Computed values

In<sub>3</sub>O<sub>4</sub>I (P4/mmm) by MACE-MPA-0 (machine-learned potential) -> unit cell volume 134.4 Å³, number of atoms in the cell 8, volume per atom 16.80 Å³
GaAlN<sub>2</sub> (Pmc2<sub>1</sub>) by DFT (PBEsol) -> cell volume 87.33 Å³, number of formula units Z 2
2H-SiGe by GFN1-xTB (tight binding) -> unit cell volume 92.64 Å³, number of formula units Z 2, volume per atom 23.16 Å³
HfTiSe<sub>4</sub> (C2/m) by r²SCAN+rVV10 -> unit cell volume 569.6 Å³, number of formula units Z 4
Cs<sub>2</sub>CdAsH (P2<sub>1</sub>/m) by PET-OMat-S (machine-learned potential) -> cell volume V (10 atoms) 362.4 Å³
RbMoO<sub>3</sub>(IO<sub>3</sub>) (Pna2<sub>1</sub>) by r2SCAN meta-GGA -> unit-cell volume (36 atoms) 589.3 Å³
InSb (P4<sub>2</sub>/mnm) by r2SCAN meta-GGA -> unit-cell volume 297.4 Å³, number of atoms in the cell 8
BaPt5 (P6/mmm) by CHGNet 0.3.0 (machine-learned potential) -> unit cell volume (Z = 1) 121.3 Å³
KICl<sub>2</sub> (C2/c) by r²SCAN+D3(BJ)-ATM+SOC -> unit cell volume 580.5 Å³, number of formula units Z 4
La<sub>2</sub>Pt<sub>2</sub>In (P4/mbm) by r2SCAN meta-GGA -> cell volume (10 atoms) 247.8 Å³
Sr<sub>2</sub>SeCl<sub>2</sub> (P-3m1) by r²SCAN+rVV10 -> unit cell volume 145.2 Å³, number of formula units Z 1
CaCu(SeO<sub>3</sub>)<sub>2</sub> (C2/c) by r²SCAN+U -> volume of the conventional unit cell (Z = 4) 567.6 Å³
Pd<sub>2</sub>Cu<sub>2</sub>Ag<sub>7</sub> (C2/m) by r2SCAN meta-GGA -> cell volume (Z = 2) 358.6 Å³
Ba<sub>2</sub>MnTeO<sub>6</sub> (Fm-3m) by MACE-MPA-0 (machine-learned potential) (remark: not the ground state) -> volume of the conventional unit cell 581.6 Å³, number of formula units Z 4, volume per atom 14.54 Å³
NbV (Cmmm) by LAK -> cell volume V (4 atoms) 66.19 Å³, volume per atom 16.55 Å³
La<sub>2</sub>Yb<sub>2</sub>Se<sub>5</sub>S (Cm) by r2SCAN meta-GGA -> cell volume 526.7 Å³, number of formula units Z 2, volume per atom 26.34 Å³
Ag2NbAsO6 (P-1) by DFT (PBEsol) -> unit cell volume 286.0 Å³, number of formula units Z 2, volume per atom 14.30 Å³
Mg<sub>2</sub>NaAlTe<sub>4</sub> (I-42m) by DFT (PBEsol) -> unit cell volume (Z = 2) 535.8 Å³, volume per atom 33.49 Å³
VCr<sub>5</sub>W<sub>2</sub> (C2) by DFT (PBEsol) (remark: doubtful: it relaxed to a cell whose proportions differ from the given one's by over 8%) -> unit-cell volume (16 atoms) 201.1 Å³
Pb<sub>2</sub>SnSTe<sub>2</sub> (P3m1) by DFT (PBEsol) -> unit cell volume (6 atoms) 179.1 Å³, volume per atom 29.85 Å³
Al2Ru (Fm-3m) by PET-OMAD-S (machine-learned potential) -> unit cell volume 195.1 Å³, number of atoms in the cell 12
Mn2Fe2Co (I4/mmm) by r2SCAN meta-GGA -> cell volume V 123.8 Å³, number of atoms in the cell 10
CoVO3F (Cmc21) by PBE+U -> cell volume V 266.4 Å³, number of formula units Z 4
ordered Al<sub>0.5</sub>In<sub>1.5</sub>O<sub>3</sub> (R3) by SevenNet-l3i5 (machine-learned potential) -> unit cell volume (hexagonal axes) 358.6 Å³, number of atoms in the cell 30, volume per atom 11.95 Å³
HgBeS<sub>2</sub> (P6<sub>3</sub>mc) by DFT-LDA -> unit-cell volume (Z = 2) 149.9 Å³
PrFe2SiGe (Cmcm) by PET-OMat-S (machine-learned potential) -> cell volume V (Z = 4) 330.5 Å³
Cu<sub>2</sub>ZnGe<sub>5</sub>P<sub>8</sub> (I-4m2) by r²SCAN+rVV10 -> volume of the conventional unit cell 612.5 Å³, number of formula units Z 2
LiGaPo<sub>2</sub> (I-42d) by r²SCAN+rVV10 -> conventional cell volume 518.4 Å³, number of formula units Z 4
CaLuAu<sub>2</sub> (Fm-3m) by r2SCAN meta-GGA -> volume of the unit cell 354.2 Å³, number of atoms in the cell 16
Cs2SnBrI3 (I4mm) by DFT (PBEsol) -> volume of the conventional unit cell 693.3 Å³, number of atoms in the cell 14
Pd (Fm-3m) by rVV10 -> conventional cell volume (4 atoms) 63.04 Å³, volume per atom 15.76 Å³
zero-dimensional perovskite Cs4PbBr6 (R-3c) by HSE06 hybrid DFT -> unit cell volume (hexagonal axes, Z = 6) 2956 Å³